γ-trigermanium tetranitride, point defect Ga_Ge, 8a site (0.12, 0.12, 0.12), in equilibrium with the host's decomposition products by r2SCAN with HSE06 band edges (remark: further charges may be stable) → formation energy (EF = Eg/2) 0.96 eV